Simulation summary

Al2MoNaF6 (Fm-3m, No. 225), constrained to the NaMoTl2F6 lattice by r2SCAN meta-GGA => maximum site-projected spin moment 1.964 μ_B
BiPr2O2 (I4/mmm, No. 139), (001)-oriented surface, outermost layer a half layer of Bi, subsurface Pr by r2SCAN meta-GGA => tensile surface stress τ averaged over in-plane directions -0.5 N/m
YbSrRb2As2 (P-4m2, No. 115) by r²SCAN+rVV10 => formation energy -0.96 eV atom⁻¹
Pd5AlSn (P4/mmm) by r2SCAN meta-GGA => reflectance at a wavelength of 450 nm 60 %, reflectance at a wavelength of 550 nm 66 %, reflectance at a wavelength of 633 nm 68 %, reflectance at a wavelength of 650 nm 67 %
Sc6GeAs2S3 (C2/m, No. 12) by r2SCAN meta-GGA => mean imaginary dielectric constant ε₂ due to interband transitions at wavelengths of 800 to 2500 nm 4.4
CaSiF6 (R-3, No. 148), [0001] axis strained uniaxially by -1% by HSE06+BSE => binding energy of the first direct exciton 2.200 eV, reflectance R at λ = 589 nm 2.902 %, RI at 589 nm 1.411, RI at 193 nm 1.575, extinction coefficient at 193 nm 0.000
HfZrO4 (P-1) by r2SCAN meta-GGA => lattice vibrational free energy at 50 K 69 meV atom⁻¹, lattice vibrational free energy at 100 K 68 meV atom⁻¹, lattice vibrational free energy at 200 K 60 meV atom⁻¹, lattice vibrational free energy at 298 K 45 meV atom⁻¹, lattice vibrational free energy at 600 K -36 meV atom⁻¹, lattice vibrational free energy at 1000 K -198 meV atom⁻¹
Pt5RhMn2 (Pbam, No. 55) by r2SCAN meta-GGA => formation energy -0.47 eV atom⁻¹
Ba3ScP3 (P21/c) by r²SCAN+rVV10 => energy separation between the two highest valence bands 0.00 eV
PrPd2Si2 (I4/mmm) by r2SCAN meta-GGA => mean Bader charge on praseodymium atoms 1.62 e, mean Bader charge on palladium atoms -0.78 e, mean Bader charge on silicon atoms -0.03 e
TiSiC2 (R3m, No. 160) by SevenNet-l3i5 (machine-learned potential) => frequency of the lowest Γ-point optical mode (negative values denote imaginary frequencies) 65.58 cm⁻¹
film of VNi2 on AlN(0001) by r2SCAN meta-GGA => energy per unit interface area 2.61 J/m^2
scheelite NbLuO4, interstitial H atom (H_i) by r²SCAN with HSE06 band edges => (1+/1−) transition level above the valence band 4.06 eV, (1+/1−) transition level below the conduction band 1.29 eV
Al2Cu2Te3Se (C2, No. 5), substitutional N impurity at the Te site (N_Te), 4c site (0.25, 0.74, 0.76), most favorable growth conditions for this defect by r²SCAN+rVV10 with HSE06 band edges => formation energy in the 0 charge state with the Fermi level at the valence band maximum 3.05 eV, formation energy in the -1 charge state with the Fermi level at the valence band maximum 3.11 eV
EuLa2Si2 (P4/mbm, No. 127) by r2SCAN meta-GGA => V_zz at the La nucleus 12.0 ×10²¹ V/m², La quadrupolar asymmetry parameter η_Q 0.33, abs(C_Q) for La 59.9 MHz, highest ν_NQR(La) 12.7 MHz, V_zz at the Eu nucleus 10.6 ×10²¹ V/m², Eu quadrupolar asymmetry parameter η_Q 0.00
Y8P3SeS4 (R-3m, No. 166) by r2SCAN meta-GGA => L* (CIELAB colour) 43, a* value 47, color parameter b* -9, C*_ab 47